First-principles data

Q: What does PBEsol+DMFT give for VS2 in P42/mnm (+3.38% shear strain between [001] and [110])?
A: The electronic heat capacity coefficient is 9.426 mJ/(mol K²).